DFT results

Within HSE06 + SOC, free carriers (electrons) in ZnCdGe₂As₄ in #82 is found to have a thermoelectric power at 300 K and a carrier density of 1e+18 cm⁻³ of -134 μV K⁻¹ and a thermoelectric power at 300 K and a carrier density of 1e+19 cm⁻³ of -42 μV K⁻¹. Within HSE06 + SOC, positive charge carriers (holes) in orthorhombic gallium(III) selenide is found to have a thermoelectric power at 300 K and a carrier density of 1e+18 cm⁻³ of 547 μV K⁻¹, a thermoelectric power at 300 K and a carrier density of 1e+19 cm⁻³ of 351 μV K⁻¹, a thermoelectric power at 300 K and a carrier density of 1e+20 cm⁻³ of 169 μV K⁻¹ and a thermoelectric power at 300 K and a carrier density of 1e+21 cm⁻³ of 36 μV K⁻¹. Electrons in UB2O6 in C2/c was studied in r2SCAN + SOC (remark: The electrons are so heavy that they may hop rather than move in bands, which the calculation assumes), where its thermoelectric power at 300 K and a carrier density of 1e+18 cm⁻³ equals -880 μV K⁻¹, its thermoelectric power at 300 K and a carrier density of 1e+19 cm⁻³ equals -682 μV K⁻¹, its thermoelectric power at 300 K and a carrier density of 1e+20 cm⁻³ equals -484 μV K⁻¹ and its thermoelectric power at 300 K and a carrier density of 1e+21 cm⁻³ equals -285 μV K⁻¹. Free carriers (electrons) in GaCa₂GeP in #11 was studied in r2SCAN + SOC (remark: The undoped crystal's own electrons and holes change the coefficient by 10 μV/K or more up to 10¹⁹ per cm³ at 300 K, up to 10²⁰ at 600 K and up to 10²⁰ at 900 K, and the second set's often at heavier doping and lower temperature too. Those values, of which some even have their sign reversed, hang on the gap, and on giving electrons and holes the same relaxation time. r2SCAN usually makes a gap too narrow. HSE06 gives these bands a gap of 0.34 eV), where its thermoelectric power at 300 K and a carrier density of 1e+19 cm⁻³ equals -218 μV K⁻¹, its thermoelectric power at 300 K and a carrier density of 1e+20 cm⁻³ equals -173 μV K⁻¹ and its thermoelectric power at 300 K and a carrier density of 1e+21 cm⁻³ equals -50 μV K⁻¹. Within HSE06 + SOC, positive charge carriers (holes) in cesium hexafluoroaurate (CsAuF₆) in #148 (remark: The holes are so heavy that they may hop rather than move in bands, which the calculation assumes) is found to have a thermoelectric power at 300 K and a carrier density of 1e+18 cm⁻³ of 757 μV K⁻¹, a thermoelectric power at 300 K and a carrier density of 1e+19 cm⁻³ of 559 μV K⁻¹, a thermoelectric power at 300 K and a carrier density of 1e+20 cm⁻³ of 362 μV K⁻¹ and a thermoelectric power at 300 K and a carrier density of 1e+21 cm⁻³ of 177 μV K⁻¹. Within r2SCAN + SOC, positive charge carriers (holes) in InHgAsSe in #160 (remark: The undoped crystal's own electrons and holes change the coefficient by 10 μV/K or more up to 10¹⁹ per cm³ at 300 K, up to 10¹⁹ at 600 K and up to 10²⁰ at 900 K, and the second set's often at heavier doping and lower temperature too. Those values, of which some even have their sign reversed, hang on the gap, and on giving electrons and holes the same relaxation time. r2SCAN can close a real gap) is found to have a thermoelectric power at 300 K and a carrier density of 1e+18 cm⁻³ of -18 μV K⁻¹, a thermoelectric power at 300 K and a carrier density of 1e+19 cm⁻³ of 172 μV K⁻¹, a thermoelectric power at 300 K and a carrier density of 1e+20 cm⁻³ of 102 μV K⁻¹ and a thermoelectric power at 300 K and a carrier density of 1e+21 cm⁻³ of 42 μV K⁻¹. Free carriers (electrons) in AlAgSiTe₄ in #82 was studied in r2SCAN + SOC, where its thermoelectric power at 300 K and a carrier density of 1e+18 cm⁻³ equals -402 μV K⁻¹, its thermoelectric power at 300 K and a carrier density of 1e+19 cm⁻³ equals -212 μV K⁻¹, its thermoelectric power at 300 K and a carrier density of 1e+20 cm⁻³ equals -70 μV K⁻¹ and its thermoelectric power at 300 K and a carrier density of 1e+21 cm⁻³ equals -30 μV K⁻¹. Within r2SCAN + SOC, positive charge carriers (holes) in AuAgBaSe₂ in #67 (remark: The undoped crystal's own electrons and holes change the coefficient by 10 μV/K or more up to 10¹⁸ per cm³ at 900 K, and the second set's often at heavier doping and lower temperature too. Those values hang on the gap, and on giving electrons and holes the same relaxation time. r2SCAN usually makes a gap too narrow. HSE06 gives these bands a gap of 1.26 eV) is found to have a thermoelectric power at 300 K and a carrier density of 1e+18 cm⁻³ of 397 μV K⁻¹, a thermoelectric power at 300 K and a carrier density of 1e+19 cm⁻³ of 207 μV K⁻¹ and a thermoelectric power at 300 K and a carrier density of 1e+20 cm⁻³ of 67 μV K⁻¹. Within r2SCAN + SOC, positive charge carriers (holes) in Cu₂SrSiSe₄ in #23 (remark: The undoped crystal's own electrons and holes change the coefficient by 10 μV/K or more up to 10¹⁸ per cm³ at 900 K, and the second set's often at heavier doping and lower temperature too. Those values hang on the gap, and on giving electrons and holes the same relaxation time. r2SCAN usually makes a gap too narrow. HSE06 gives these bands a gap of 1.31 eV) is found to have a thermoelectric power at 300 K and a carrier density of 1e+18 cm⁻³ of 389 μV K⁻¹, a thermoelectric power at 300 K and a carrier density of 1e+19 cm⁻³ of 200 μV K⁻¹ and a thermoelectric power at 300 K and a carrier density of 1e+20 cm⁻³ of 64 μV K⁻¹. Within HSE06 + SOC, free carriers (electrons) in ScNaCl₄ in #60 (remark: The electrons are so heavy that they may hop rather than move in bands, which the calculation assumes) is found to have a thermoelectric power at 300 K and a carrier density of 1e+18 cm⁻³ of -759 μV K⁻¹, a thermoelectric power at 300 K and a carrier density of 1e+19 cm⁻³ of -560 μV K⁻¹, a thermoelectric power at 300 K and a carrier density of 1e+20 cm⁻³ of -362 μV K⁻¹ and a thermoelectric power at 300 K and a carrier density of 1e+21 cm⁻³ of -165 μV K⁻¹. Holes in Ba3ZnO4 in R-3c was studied in r2SCAN + SOC, where its thermoelectric power at 300 K and a carrier density of 1e+18 cm⁻³ equals 670 μV K⁻¹, its thermoelectric power at 300 K and a carrier density of 1e+19 cm⁻³ equals 472 μV K⁻¹, its thermoelectric power at 300 K and a carrier density of 1e+20 cm⁻³ equals 279 μV K⁻¹ and its thermoelectric power at 300 K and a carrier density of 1e+21 cm⁻³ equals 111 μV K⁻¹. Free carriers (electrons) in CdHgSe₂ in #156 was studied in HSE06 + SOC, where its thermoelectric power at 300 K and a carrier density of 1e+18 cm⁻³ equals -138 μV K⁻¹ and its thermoelectric power at 300 K and a carrier density of 1e+19 cm⁻³ equals -44 μV K⁻¹. Positive charge carriers (holes) in niobium oxytrifluoride (NbOF₃) in #63 was studied in HSE06 + SOC, where its thermoelectric power at 300 K and a carrier density of 1e+18 cm⁻³ equals 651 μV K⁻¹, its thermoelectric power at 300 K and a carrier density of 1e+19 cm⁻³ equals 453 μV K⁻¹, its thermoelectric power at 300 K and a carrier density of 1e+20 cm⁻³ equals 260 μV K⁻¹ and its thermoelectric power at 300 K and a carrier density of 1e+21 cm⁻³ equals 89 μV K⁻¹. Within HSE06 + SOC, electrons in Bi6MoO12 in R-3 is found to have a thermoelectric power at 300 K and a carrier density of 1e+18 cm⁻³ of -500 μV K⁻¹, a thermoelectric power at 300 K and a carrier density of 1e+19 cm⁻³ of -308 μV K⁻¹, a thermoelectric power at 300 K and a carrier density of 1e+20 cm⁻³ of -163 μV K⁻¹ and a thermoelectric power at 300 K and a carrier density of 1e+21 cm⁻³ of -90 μV K⁻¹. Positive charge carriers (holes) in ZrPN₃ in #15 was studied in r2SCAN + SOC, where its thermoelectric power at 300 K and a carrier density of 1e+18 cm⁻³ equals 562 μV K⁻¹, its thermoelectric power at 300 K and a carrier density of 1e+19 cm⁻³ equals 365 μV K⁻¹, its thermoelectric power at 300 K and a carrier density of 1e+20 cm⁻³ equals 180 μV K⁻¹ and its thermoelectric power at 300 K and a carrier density of 1e+21 cm⁻³ equals 58 μV K⁻¹. Holes in RbC2N7O6 in P-1 was studied in r2SCAN + SOC (remark: The holes are so heavy that they may hop rather than move in bands, which the calculation assumes), where its thermoelectric power at 300 K and a carrier density of 1e+18 cm⁻³ equals 728 μV K⁻¹, its thermoelectric power at 300 K and a carrier density of 1e+19 cm⁻³ equals 529 μV K⁻¹, its thermoelectric power at 300 K and a carrier density of 1e+20 cm⁻³ equals 329 μV K⁻¹ and its thermoelectric power at 300 K and a carrier density of 1e+21 cm⁻³ equals 117 μV K⁻¹. Within r2SCAN + SOC, free carriers (electrons) in chalcopyrite copper aluminum disulfide in #122 is found to have a thermoelectric power at 300 K and a carrier density of 1e+18 cm⁻³ of -432 μV K⁻¹, a thermoelectric power at 300 K and a carrier density of 1e+19 cm⁻³ of -241 μV K⁻¹, a thermoelectric power at 300 K and a carrier density of 1e+20 cm⁻³ of -104 μV K⁻¹ and a thermoelectric power at 300 K and a carrier density of 1e+21 cm⁻³ of -36 μV K⁻¹. Within r2SCAN + SOC, free carriers (electrons) in AlNi₂Hf₂Sb in #122 (remark: The undoped crystal's own electrons and holes change the coefficient by 10 μV/K or more up to 10¹⁸ per cm³ at 600 K and up to 10¹⁹ at 900 K, and the second set's often at heavier doping and lower temperature too. Those values hang on the gap, and on giving electrons and holes the same relaxation time. HSE06 gives these bands a gap of 0.59 eV) is found to have a thermoelectric power at 300 K and a carrier density of 1e+18 cm⁻³ of -534 μV K⁻¹, a thermoelectric power at 300 K and a carrier density of 1e+19 cm⁻³ of -341 μV K⁻¹, a thermoelectric power at 300 K and a carrier density of 1e+20 cm⁻³ of -172 μV K⁻¹ and a thermoelectric power at 300 K and a carrier density of 1e+21 cm⁻³ of -46 μV K⁻¹. Free carriers (electrons) in strontium metasilicate (SrSiO₃) in #221 was studied in HSE06 + SOC, where its thermoelectric power at 300 K and a carrier density of 1e+18 cm⁻³ equals -352 μV K⁻¹, its thermoelectric power at 300 K and a carrier density of 1e+19 cm⁻³ equals -167 μV K⁻¹ and its thermoelectric power at 300 K and a carrier density of 1e+20 cm⁻³ equals -47 μV K⁻¹.